Computed values

At the r²SCAN level, cubic ZrCoPdZn (F-43m) shows a ħω_p of 3.66 eV, a root-mean-square Fermi velocity of 4.58 ×10⁵ m/s and a resistivity–mean free path product (ρλ) of 17.7 ×10⁻¹⁶ Ω m².